DFT results

r2SCAN run on Ru2PtAl3 (space group P4/mmm, no. 123) finished: shear modulus = 109 GPa, Young's modulus = 279 GPa, Poisson ratio = 0.29, density = 9.77 g/cm³, hydrostatic bulk modulus = 217 GPa, universal anisotropy index = 0.16
r2SCAN run on amorphous Fe74B13Sc13 (remark: a learned potential made the glass) finished: harmonic heat capacity (100 K) = 0.251 J/(g K), harmonic heat capacity (150 K) = 0.348 J/(g K), harmonic heat capacity (200 K) = 0.403 J/(g K), harmonic heat capacity (250 K) = 0.435 J/(g K), harmonic heat capacity (300 K) = 0.456 J/(g K), harmonic heat capacity (400 K) = 0.479 J/(g K)
r2SCAN with HSE06 band edges run on Ga2GeO5 (space group Cmcm, no. 63), Fe at the Ga position (remark: further charges may be stable) finished: emission width at 300 K (electron capture at charge +1) = 0.76 eV
BLYP run on Ir2CoNi (space group C2/m, no. 12), -0.75% uniaxial strain along [100] finished: net magnetic moment = 0.6 μB/atom